DFT results

| Compound | Space group | Functional | Mean plasma frequency [eV] |
|---|---|---|---|
| orthorhombic CoGeV | Pnma | r²SCAN, from the Fermi surface | 0.66 |
| triclinic K$_{5}$Na$_{3}$Nb$_{5}$O$_{24}$W$_{3}$ | P1 | r²SCAN, from the Fermi surface | 3.39 |